Computed values

PBE+D3(BJ) predicts that SnGe3 [R3m] has a unit cell volume (hexagonal axes) of 315.1 Å³ and a number of formula units Z of 3.
r2SCAN+rVV10 predicts that Mn8Ge [Fmmm] has a conventional cell volume (Z = 4) of 497.9 Å³.
PET-OMAD-S (machine-learned potential) predicts that SnGeSSe [R3m] has a unit cell volume (hexagonal axes) of 273.5 Å³ and a number of formula units Z of 3.
PET-OMAD-S (machine-learned potential) gives Br1 I2 Rb3 [P4/mmm] a volume of the conventional unit cell of 232.3 Å³ and a number of formula units Z of 1.
GFN1-xTB (tight binding) predicts that V4TiC4 [I4/m] has a unit cell volume (18 atoms) of 172.2 Å³ and a volume per atom of 9.565 Å³.
rVV10 predicts that Bi2 O4 Sr3 Te2 [R-3m] has a cell volume V (hexagonal axes) of 740.1 Å³, a number of atoms in the cell of 33 and a volume per atom of 22.43 Å³.
r2SCAN predicts that La3Au2In4 [C2/m] has a cell volume (Z = 2) of 483.7 Å³.
HSE06 gives orthorhombic RbBF<sub>4</sub> [Pnma] a unit-cell volume (24 atoms) of 386.4 Å³.
LDA gives Ga1 Zn2 [P-3m1] a unit cell volume (3 atoms) of 43.91 Å³.
r2SCAN gives Ga5 La2 Zn3 [Ibam] a volume of the conventional unit cell of 784.8 Å³, a number of formula units Z of 4 and a volume per atom of 19.62 Å³.
r2SCAN+rVV10 predicts that Al1 Se6 Y3 [Cmc2<sub>1</sub>] has a unit cell volume (Z = 4) of 1030 Å³ and a volume per atom of 25.76 Å³.
SevenNet-0 (machine-learned potential) gives Be1 Hg3 Mg3 Te7 [R3m] a conventional cell volume (hexagonal axes, Z = 3) of 1409 Å³ and a volume per atom of 33.54 Å³.
HISS+SOC predicts that As2 Ca2 P1 Sr1 [Amm2] has a conventional cell volume of 649.2 Å³ and a number of atoms in the cell of 24.
PBEsol predicts that F18 Pb1 Sr2 Zr3 [Immm] has a volume of the unit cell (Z = 2) of 1043 Å³ and a volume per atom of 21.73 Å³.
PBE+D3(BJ) predicts that ordered SnS<sub>0.5</sub>Se<sub>1.5</sub> [P3m1] has a cell volume (6 atoms) of 148.8 Å³ and a volume per atom of 24.80 Å³.
EAM (force field) gives Ti3MoFe2 [P4/mmm] a cell volume of 89.67 Å³ and a number of formula units Z of 1.